First-principles data

At the DFT (r2SCAN) level, MgNiAl2 (Cmcm, no. 63) shows an elastic constant (C44) of 39.3 GPa, an elastic constant (C55) of 79.7 GPa and an elastic constant (C66) of 63.4 GPa.